DFT results

According to DFT-PBE, NiFeP4 (P21, #4) has a magnetic moment of 0.00 μB/formula unit.